DFT results

compound, space group, functional, average imaginary part of the interband relative permittivity (800–2500 nm)
Y4AlSi4, C2/m, r²SCAN, 22
orthorhombic Mg-Pd-Au compound Mg5PdAu6, "Immm, no. 71", r²SCAN, 39
orthorhombic V-Mn-Ni compound V4Mn3Ni, "Pmmm, no. 47", r²SCAN, 28
tetragonal Ba2Au4GeSb3, "P-4m2, no. 115", r2SCAN+rVV10, 27
CaCo2Ga2B, P4/mmm, r²SCAN, 27
monoclinic terbium palladium phosphide (Tb3Pd7P4), "C2/m, no. 12", r²SCAN, 26
orthorhombic niobium platinum boride (NbPtB), "Cmcm, no. 63", r²SCAN, 35
Sr2RhIrSn4, Amm2, r²SCAN, 23
tetragonal Sm-Pd-Pb compound Sm2Pd2Pb, "P4/mbm, no. 127", r²SCAN, 35
orthorhombic La-Rh-In compound LaRh6In5, "Cmmm, no. 65", r²SCAN, 29
tetragonal lanthanum titanium arsenide (LaTiAs), "P4/nmm, no. 129", r²SCAN, 30
tetragonal Er-Zn-Sn compound ErZnSn2, "P4/nmm, no. 129", r²SCAN, 28
tetragonal calcium magnesium zinc silicide (Ca2MgZn3Si4), "P-4m2, no. 115", r²SCAN, 11
orthorhombic yttrium palladium germanide (Y4PdGe3), "Pmm2, no. 25", r²SCAN, 29
tetragonal niobium nickel silicide (Nb4NiSi), "P4/mcc, no. 124", r²SCAN, 49
orthorhombic Nb-Zn compound NbZn4, "Imma, no. 74", r²SCAN, 29
rhombohedral hafnium tin carbide (Hf2SnC), "R-3m, no. 166", r²SCAN, 25
tetragonal Y-Pd-Zn compound YPd6Zn, "P4/mmm, no. 123", r²SCAN, 34
monoclinic La-Ni-Sn compound La2NiSn2, "C2/m, no. 12", r²SCAN, 26
hexagonal scandium iridium aluminum germanide (Sc3IrAl3Ge2), "P-62m, no. 189", r²SCAN, 13
tetragonal Sc-Pt-Al compound ScPt9Al2, "P4/mmm, no. 123", r²SCAN, 32
orthorhombic La-Ru compound La2Ru, "Pnma, no. 62", r²SCAN, 30
trigonal V4Ga2CN, "P-3m1, no. 164", r²SCAN, 31
Ba2Pt6SnAs, C2/m, r²SCAN, 28
hexagonal Zr-Rh-Al compound ZrRhAl, "P-62m, no. 189", r²SCAN, 29
tetragonal yttrium palladium arsenide (YPd7As2), "I4/mmm, no. 139", r²SCAN, 20
monoclinic lanthanum rhodium germanide (La2RhGe2), "C2/m, no. 12", r²SCAN, 26
tetragonal Co-Ir-Ga compound CoIr5Ga4, "P4/mmm, no. 123", r²SCAN, 28
hexagonal scandium iridium indium germanide (Sc3IrIn3Ge2), "P-62m, no. 189", r²SCAN, 13
SrLaPd2Sb2, P-3m1, r2SCAN+rVV10, 14
monoclinic magnesium gold antimonide (Mg2Au8Sb), "C2/m, no. 12", r²SCAN, 61
monoclinic Y6Bi2TeSe3, "C2/m, no. 12", r2SCAN+rVV10, 16